Simulation summary

According to r2SCAN + SOC, hole carriers in tetragonal BaMg4Si3 (barium magnesium silicide) (P4/mmm) (remark: The undoped crystal's own electrons and holes change the coefficient by 10 μV/K or more up to 10²¹ per cm³ at 300 K, up to 10²¹ at 600 K and up to 10²¹ at 900 K, and the second set's often at heavier doping and lower temperature too. Those values hang on the overlap, and on giving electrons and holes the same relaxation time. r2SCAN can close a real gap. HSE06 gives these bands no gap) has a S at carrier concentration 1e+18 cm⁻³ and T = 900 K of 42 μV/K, a S at carrier concentration 1e+19 cm⁻³ and T = 900 K of 43 μV/K, a S at carrier concentration 1e+20 cm⁻³ and T = 900 K of 54 μV/K and a S at carrier concentration 1e+21 cm⁻³ and T = 900 K of 88 μV/K.
According to r2SCAN + SOC, hole carriers in cubic Tl2SnCl6 (thallium hexachlorostannate) (Fm-3m) has a S at carrier concentration 1e+18 cm⁻³ and T = 900 K of 840 μV/K, a S at carrier concentration 1e+19 cm⁻³ and T = 900 K of 641 μV/K, a S at carrier concentration 1e+20 cm⁻³ and T = 900 K of 443 μV/K and a S at carrier concentration 1e+21 cm⁻³ and T = 900 K of 245 μV/K.
At the HSE06 + SOC level, hole carriers in monoclinic MgZn2O3 (magnesium zinc oxide) (Cc) shows a S at carrier concentration 1e+18 cm⁻³ and T = 900 K of 840 μV/K, a S at carrier concentration 1e+19 cm⁻³ and T = 900 K of 642 μV/K, a S at carrier concentration 1e+20 cm⁻³ and T = 900 K of 444 μV/K and a S at carrier concentration 1e+21 cm⁻³ and T = 900 K of 249 μV/K.
At the HSE06 + SOC level, hole carriers in rhombohedral RbScO2 (rubidium scandium oxide) (R-3m) shows a S at carrier concentration 1e+18 cm⁻³ and T = 900 K of 876 μV/K, a S at carrier concentration 1e+19 cm⁻³ and T = 900 K of 678 μV/K, a S at carrier concentration 1e+20 cm⁻³ and T = 900 K of 480 μV/K and a S at carrier concentration 1e+21 cm⁻³ and T = 900 K of 282 μV/K.
At the HSE06 + SOC level, holes in K2Na4Be2O5 (P42/mnm) (remark: The holes are so heavy that they may hop rather than move in bands, which the calculation assumes) shows a S at carrier concentration 1e+18 cm⁻³ and T = 900 K of 827 μV/K, a S at carrier concentration 1e+19 cm⁻³ and T = 900 K of 629 μV/K, a S at carrier concentration 1e+20 cm⁻³ and T = 900 K of 430 μV/K and a S at carrier concentration 1e+21 cm⁻³ and T = 900 K of 227 μV/K.
At the HSE06 + SOC level, conduction-band electrons in trigonal potassium lithium sulphate shows a S at carrier concentration 1e+18 cm⁻³ and T = 900 K of -570 μV/K, a S at carrier concentration 1e+19 cm⁻³ and T = 900 K of -373 μV/K and a S at carrier concentration 1e+20 cm⁻³ and T = 900 K of -186 μV/K.
According to r2SCAN + SOC, hole carriers in monoclinic KH3PO3F (P21/c) (remark: The holes are so heavy that they may hop rather than move in bands, which the calculation assumes) has a S at carrier concentration 1e+18 cm⁻³ and T = 900 K of 790 μV/K, a S at carrier concentration 1e+19 cm⁻³ and T = 900 K of 592 μV/K, a S at carrier concentration 1e+20 cm⁻³ and T = 900 K of 393 μV/K and a S at carrier concentration 1e+21 cm⁻³ and T = 900 K of 189 μV/K.
At the HSE06 + SOC level, conduction-band electrons in tetragonal Ta-Ga compound TaGa3 (I4/mmm) shows a S at carrier concentration 1e+18 cm⁻³ and T = 900 K of -17 μV/K, a S at carrier concentration 1e+19 cm⁻³ and T = 900 K of -17 μV/K, a S at carrier concentration 1e+20 cm⁻³ and T = 900 K of -21 μV/K and a S at carrier concentration 1e+21 cm⁻³ and T = 900 K of -50 μV/K.
According to HSE06 + SOC, hole carriers in triclinic H5As3O10 (triarsenic acid) (P-1) (remark: The holes are so heavy that they may hop rather than move in bands, which the calculation assumes) has a S at carrier concentration 1e+18 cm⁻³ and T = 900 K of 855 μV/K, a S at carrier concentration 1e+19 cm⁻³ and T = 900 K of 656 μV/K, a S at carrier concentration 1e+20 cm⁻³ and T = 900 K of 458 μV/K and a S at carrier concentration 1e+21 cm⁻³ and T = 900 K of 260 μV/K.
According to HSE06 + SOC, conduction-band electrons in rhombohedral SiP2Se6 (R3) has a S at carrier concentration 1e+18 cm⁻³ and T = 900 K of -507 μV/K, a S at carrier concentration 1e+19 cm⁻³ and T = 900 K of -316 μV/K, a S at carrier concentration 1e+20 cm⁻³ and T = 900 K of -169 μV/K and a S at carrier concentration 1e+21 cm⁻³ and T = 900 K of -111 μV/K.
At the HSE06 + SOC level, conduction-band electrons in cubic Cs2KRhF6 (cesium potassium rhodium fluoride) (Fm-3m) shows a S at carrier concentration 1e+18 cm⁻³ and T = 900 K of -806 μV/K, a S at carrier concentration 1e+19 cm⁻³ and T = 900 K of -607 μV/K, a S at carrier concentration 1e+20 cm⁻³ and T = 900 K of -409 μV/K and a S at carrier concentration 1e+21 cm⁻³ and T = 900 K of -209 μV/K.
At the HSE06 + SOC level, hole carriers in sillenite-type Bi12TiO20 shows a S at carrier concentration 1e+18 cm⁻³ and T = 900 K of 769 μV/K, a S at carrier concentration 1e+19 cm⁻³ and T = 900 K of 571 μV/K, a S at carrier concentration 1e+20 cm⁻³ and T = 900 K of 374 μV/K and a S at carrier concentration 1e+21 cm⁻³ and T = 900 K of 187 μV/K.
At the HSE06 + SOC level, conduction-band electrons in triclinic BaBiO(AsO4) (P-1) shows a S at carrier concentration 1e+18 cm⁻³ and T = 900 K of -725 μV/K, a S at carrier concentration 1e+19 cm⁻³ and T = 900 K of -526 μV/K, a S at carrier concentration 1e+20 cm⁻³ and T = 900 K of -329 μV/K and a S at carrier concentration 1e+21 cm⁻³ and T = 900 K of -137 μV/K.
According to HSE06 + SOC, conduction-band electrons in orthorhombic YWN3 (yttrium tungsten nitride) (Ama2) has a S at carrier concentration 1e+18 cm⁻³ and T = 900 K of -650 μV/K, a S at carrier concentration 1e+19 cm⁻³ and T = 900 K of -452 μV/K, a S at carrier concentration 1e+20 cm⁻³ and T = 900 K of -254 μV/K and a S at carrier concentration 1e+21 cm⁻³ and T = 900 K of -74 μV/K.